Simulation summary

* ZnAlPS [R3m]: r2SCANh cell volume V (hexagonal axes, 12 atoms) 240.1 Å³, volume per atom 20.01 Å³
* Fe2Co3Ni3 [No. 69]: EAM (force field) cell volume V 357.7 Å³, number of atoms in the cell 32
* Na2LiRh3O6 [C2/m]: r²SCAN cell volume V (24 atoms) 248.4 Å³
* BaSr3Zn4In4 [No. 6]: r²SCAN cell volume V 328.3 Å³, number of formula units Z 1
* VMn5P4 [No. 36]: GGA-PBE cell volume V (40 atoms) 492.8 Å³
* Mg3AgCu2 [No. 164]: PET-OMat-S (machine-learned potential) cell volume V 99.37 Å³, number of formula units Z 1
* Cd2HgSTe2 [No. 8]: Stillinger-Weber (force field) cell volume V (12 atoms) 367.3 Å³
* Zn3BeO4 [No. 121]: r²SCAN cell volume V 165.0 Å³, number of formula units Z 2, volume per atom 10.31 Å³
* RbBrF6 [No. 225]: PBE0 cell volume V (Z = 4) 830.7 Å³, volume per atom 25.96 Å³
* WMoCr2Rh6 [P21/m]: r²SCAN cell volume V 278.2 Å³, number of formula units Z 2
* NbCu8 [No. 139]: GFN1-xTB (tight binding) cell volume V (18 atoms) 256.0 Å³, volume per atom 14.22 Å³
* PbNb6O16 [No. 38]: GGA-PBEsol cell volume V (46 atoms) 593.0 Å³, volume per atom 12.89 Å³